{"compound": "cubic TiC", "method": "r2SCAN meta-GGA", "unit cell volume (Z = 4) [Å³]": 81.33}
{"compound": "In2PAs", "space_group": "P-4m2", "method": "PET-OMAD-S (machine-learned potential)", "cell volume V (4 atoms) [Å³]": 107.1}
{"compound": "NiCo3", "space_group": "Pm-3m, No. 221", "method": "LAK", "unit cell volume [Å³]": 45.78, "number of atoms in the cell": 4, "volume per atom [Å³]": 11.45}
{"compound": "MgIn2Te4", "space_group": "R-3m, No. 166", "method": "rev-vdW-DF2", "cell volume (hexagonal axes, Z = 3) [Å³]": 726.8, "volume per atom [Å³]": 34.61}
{"compound": "CdMnAsCl", "space_group": "R3m, No. 160", "method": "PET-OMat-S (machine-learned potential)", "remark": "not the ground state", "volume of the conventional unit cell (hexagonal axes, 12 atoms) [Å³]": 332.9}
{"compound": "BaPt2", "space_group": "P6/mmm", "method": "r2SCAN meta-GGA", "volume of the conventional unit cell [Å³]": 77.64, "number of formula units Z": 1}
{"compound": "WSe3", "space_group": "P21/c", "method": "DFT (PBEsol)", "unit cell volume (Z = 4) [Å³]": 360.6}
{"compound": "La3FeIn3Ge2", "space_group": "P-62m", "method": "r2SCAN meta-GGA", "conventional cell volume (9 atoms) [Å³]": 223.0}